DFT results

Zr3NbN4 in Pm-3m, on the lattice of Ti3NbN4 by LDA => N(E) within ~0.2 eV of E_F 0.313 states/eV per atom
MgRh6Ge3P in P-6m2 by r2SCAN => ε_2 at 3 eV excluding the intraband (Drude) term 14, ε_2 at 5 eV excluding the intraband (Drude) term 9.7
Y3Al2Ge4 in C2/m by r2SCAN => 11 component of the elastic stiffness tensor in Voigt notation 144 GPa, 12 component of the elastic stiffness tensor in Voigt notation 41.2 GPa, 13 component of the elastic stiffness tensor in Voigt notation 43.9 GPa, 22 component of the elastic stiffness tensor in Voigt notation 135 GPa, 23 component of the elastic stiffness tensor in Voigt notation 69.1 GPa, 33 component of the elastic stiffness tensor in Voigt notation 127 GPa
Sc4PdTe in Pnma by r2SCAN => total magnetic moment per atom 0.0 μ_B/atom
Sc6C2OS3 in C2/m by r2SCAN (remark: metallic, and in good metals electrons carry most of the heat) => B/G ratio 1.39, longitudinal speed of sound 8.31 km s⁻¹, v_t 5.03 km s⁻¹, mean sound velocity v_m 5.56 km s⁻¹, Θ_D 674 K, glass limit of κ_lat 1.7 W/m·K
amorphous nickel-palladium-phosphorus alloy (40 at.% Ni, 40 at.% Pd and 20 at.% P) by r2SCAN (remark: a learned potential made the glass) => density d 9.31 g cm⁻³
BePuO4(OH) in C2/c by r2SCAN => magnitude of the spin contribution to the plutonium magnetic moment in the presence of SOC 0.94 μ_B
MnIr4 in I4/m, (110) surface, 4.2 Å film by HSE06 (remark: not the ground state) => N(E) within ~0.2 eV of E_F 0.580 states/eV per atom, spin polarization around the Fermi energy 54.53 %, maximum site-projected spin moment 4.111 μ_B
V3Mo(PO4)6 in P1 by r2SCAN+U => E above hull 29 meV/atom, ρ_calc 3.11 g cm⁻³
UPt2Ge2 in P4/nmm by HSE06 => total magnetic moment per atom 0.4 μ_B/atom
orthorhombic WF6 by r2SCAN+rVV10 => E above hull 0.0 meV/atom, cohesive energy of the solid 4.87 eV/atom, ρ_calc 5.23 g cm⁻³, spin-orbit-corrected formation energy per atom -2.898 eV/atom [experiment: density 4.56 g/cm³ (orthorhombic); WF6 (phase not stated): formation enthalpy -418.2 kcal/mol (solid, referred to 298 K, above its melting point)]
Cu2Ag6In in Immm by BLYP (remark: doubtful: it includes the strain energy of another functional's geometry) => enthalpy of formation 0.1 eV/atom
Ca2OTe in P4/nmm by evGW@r2SCAN => calculated E_g (direct) 3.814 eV
C6H4CuN6O2 in P21/m by r2SCAN+rVV10 => 11 component of the elastic stiffness tensor in Voigt notation 65.4 GPa, 12 component of the elastic stiffness tensor in Voigt notation 18.8 GPa, 13 component of the elastic stiffness tensor in Voigt notation 11.8 GPa, 22 component of the elastic stiffness tensor in Voigt notation 101 GPa, 23 component of the elastic stiffness tensor in Voigt notation 1.3 GPa, 33 component of the elastic stiffness tensor in Voigt notation 32.4 GPa
KBa4Np3O12 in R-3 by r2SCAN+U => magnetic polarization J 0.20 T
KBrF4 in I4/mcm by the Bethe-Salpeter equation (on r2SCAN's bands) => Bethe-Salpeter binding energy E_b of the first singlet exciton 3.704 eV, singlet–triplet energy gap ΔE_ST 849.4 meV, energy spacing from the lowest singlet exciton (S_1) to the first nondark one 2124 meV, energy separation from S_1 to the first bright excitonic state 2140 meV